Simulation summary

## CsGeON [Pca2₁, orthorhombic]
HSE06 results
calculated band gap: 4.2 eV

## SrCr₂C₂ [I4/mmm, tetragonal], biaxial ε_∥ = -1%, (001) plane
vdW-DF-cx results
calculated band gap: 0.0 eV

## Cs₂ZrI₄Cl₂ [C2/m, monoclinic]
HSE06 results
calculated band gap: 2.9 eV

## Zn₅In₂S₈ [C2, monoclinic]
DD-RSH-CAM with spin-orbit coupling results
calculated band gap: 3.2 eV
experimental value: Zn5In2S8 (hexagonal): band gap 2.84 eV